Simulation summary

Formula & Symmetry & Method & Result \\
\hline
Cd2Be2STe3 & P3m1 & PBEsol & unit cell volume (8 atoms) 205.4 Å³; volume per atom 25.68 Å³ \\
B2 PdAl & Pm-3m & WC & unit cell volume (Z = 1) 28.59 Å³ \\
SbAlPAs & #109 & r²SCAN & unit cell volume (Z = 4) 325.4 Å³ \\
SnHfSe$_4$ & #88 & PBEsol & unit cell volume (24 atoms) 573.5 Å³ \\
Ta3W2Mo & P4/mmm & HSE06 & unit cell volume 100.4 Å³; number of atoms in the cell 6 \\
Cu$_{24}$P$_7$NSe$_{16}$S$_{16}$ & #8 & r2SCANh & unit cell volume (128 atoms) 2367 Å³ \\
TiZrN$_2$H$_2$ & #99 & PBEsol & unit cell volume 62.04 Å³; number of atoms in the cell 6 \\
Sr$_{27}$O$_{26}$ & #225 & HSE06 & unit cell volume 3731 Å³; number of atoms in the cell 212 \\
NiLa$_2$Si$_3$ & #25 & HSE06 & unit cell volume 124.8 Å³; number of atoms in the cell 6; volume per atom 20.80 Å³ \\
Hg$_3$SeS$_2$ & #44 & HSE06 & unit cell volume (12 atoms) 325.1 Å³ \\
InBP$_2$ & #156 & PBEsol & unit cell volume 70.83 Å³; number of atoms in the cell 4 \\
Pd$_3$LaB & #221 & HSE06 & unit cell volume 84.43 Å³; number of formula units Z 1 \\
Si2Se & Pmmn & r2SCAN+D4 & unit cell volume (6 atoms) 133.3 Å³ \\
HfSiO$_4$ (hafnium(IV) silicate) & #119 & SevenNet-0+D3(BJ) (machine-learned potential) & unit cell volume 137.8 Å³; number of atoms in the cell 12 \\
Sn$_2$InCu & #123 & r²SCAN & unit cell volume 91.05 Å³; number of formula units Z 1; volume per atom 22.76 Å³ \\
Bi$_4$Sn$_3$Ba$_3$ & #160 & r²SCAN & unit cell volume (hexagonal axes, Z = 3) 1340 Å³ \\
SnCuSbSe$_3$ & #11 & SevenNet-l3i5 (machine-learned potential) & unit cell volume 309.5 Å³; number of atoms in the cell 12 \\
HfGeSi$_2$O$_8$ & #5 & SevenNet-l3i5+D3(BJ) (machine-learned potential) & unit cell volume 381.2 Å³; number of atoms in the cell 24 \\
C$_2$H$_7$N & #14 & r2SCAN+rVV10 & unit cell volume 293.6 Å³; number of formula units Z 4 \\
SnZnSSe & P4/mmm & LDA & unit cell volume (Z = 1) 82.33 Å³ \\
NiPt$_3$Ge$_2$Si$_2$ & #6 & PBE & unit cell volume (8 atoms) 123.0 Å³ \\
V3Nb7 & C2/m & r²SCAN & unit cell volume 333.5 Å³; number of formula units Z 2 \\
WCu$_2$S$_5$ & #12 & PBEsol & unit cell volume 657.5 Å³; number of atoms in the cell 32 \\
PdNa$_2$H$_6$ & #225 & r2SCAN+rVV10 & unit cell volume (36 atoms) 375.1 Å³; volume per atom 10.42 Å³ \\